TASK run on Ga2S2Te in I41md, substitutional Ca on the Ga site, Ca doping level: 25% finished: calculated width of the largest electronic gap close to EF = 1.810 eV, calculated HOMO-LUMO gap = 0.819 eV
r2SCAN run on CoIrZn in I4mm finished: minimum Co–Ir interatomic distance = 2.53 Å, minimum Co–Zn interatomic distance = 2.53 Å